DFT results

Crystal & Space group & Case & Functional & Remark & Result \\
\hline
Y$_2$WO$_6$ & P2$_1$2$_1$2$_1$ & - & r2SCAN with spin–orbit coupling & - & E$_g$ (r2SCAN+SOC) 3.83 eV \\
Co$_2$PdPt$_8$ & C2/m & - & DFT (r2SCAN) & - & average volume per atom 14.7 Å³ per atom \\
Sc6SnSiO2 & Fm-3m & - & DFT (r2SCAN) & - & heat of formation -1.60 eV atom⁻¹ \\
C$_{22}$H$_{24}$N$_2$O$_{18}$ & P-1 & - & r2SCAN+rVV10 & - & V$_{zz}$(N) 2.87 ×10²¹ V/m²; quadrupole asymmetry parameter for nitrogen 0.26; magnitude of C$_Q$(N) 1.42 MHz; highest NQR transition frequency for N 1.16 MHz \\
Ta$_7$Ir & Im-3m & - & HSE12s & - & min. optical phonon freq. at Γ (imag. as negative) 72.60 cm-1 \\
Y2NiP2 & P63/mmc & - & DFT (r2SCAN) & - & ρλ along the worst axis 80.3 ×10⁻¹⁶ Ω m² \\
BaFe$_2$O$_6$ & P-31m & - & MGGAC & not the ground state; doubtful & electron effective mass m* 2.15 m₀ \\
V$_2$Mo & P6$_3$/mmc & - & SevenNet-0 (machine-learned potential) & - & compression modulus 219 GPa \\
delafossite CuAlO$_2$ & R-3m & As substitutional on O, sublattice concentration 1/14 & DFT (r2SCAN) & - & net μ$_{spin}$ per cell 1 μ_B; largest local magnetic moment (spin contribution) 0.209 μ_B \\
NbCu$_2$Al$_3$ & P4/mmm & - & DFT (r2SCAN) & - & volumetric mass density 5.898 g/cm3; ⟨d$_{NN}$⟩ 2.603 Å; lattice constant a 2.898 Å; lattice constant c 10.09 Å; average Cu-site bond length (8 nearest neighbors) 2.555 Å \\
TaWB2 & Pmc21 & - & DFT (r2SCAN) & - & Drude plasma frequency 5.66 eV; rms electron group velocity at E$_F$ 5.95 ×10⁵ m/s; product of electrical resistivity ρ and carrier mean free path λ 10.4 ×10⁻¹⁶ Ω m²; min. plasma freq. 5.20 eV; maximum plasma frequency 6.20 eV; ρλ product along the best axis 9.38 ×10⁻¹⁶ Ω m² \\
AlSiO$_3$ & P-31m & +1.5% (0001) biaxial strain & vdW-DF2 & - & average volume per atom 11.7 Å³ per atom \\
PdGa$_2$Se$_4$ & Fd-3m & - & r2SCAN+rVV10 & - & volumetric mass density 6.18 g/cm3; energy relative to competing phases 232 meV atom⁻¹; cohesive energy (E$_{coh}$) 3.42 eV atom⁻¹; density of states at the Fermi energy 0.91 per eV per atom \\
SiSe2F5 & C2/m & - & r2SCAN+rVV10 & metallic, and in good metals electrons carry most of the heat & Pugh's ratio B/G 2.10; longitudinal elastic wave velocity (v$_l$) 4.16 km/s; transverse sound velocity 2.25 km/s; average sound speed v$_{avg}$ 2.51 km/s; θ$_D$ 300 K; minimum phonon thermal conductivity 0.78 W/(m·K) \\
RbSnICl$_2$ & P2$_1$/m & - & hybrid DFT (HSE06) & - & theoretical direct band gap 2.72 eV; theoretical band-gap energy (incl. SOC) 2.60 eV; theoretical lowest direct bandgap including spin-orbit interaction 2.60 eV \\
Mo3In & Pm-3n & - & DFT (PBEsol) & - & density of states N(E) averaged over approximately E$_F$ ± 0.2 eV 0.525 states/eV per atom; modulus of rigidity (Hill average) 101.7 GPa; aggregate Young's modulus Y (VRH) 265.5 GPa; c$_{11}$ 412.5 GPa; c$_{12}$ 135.3 GPa; c$_{44}$ 82.50 GPa \\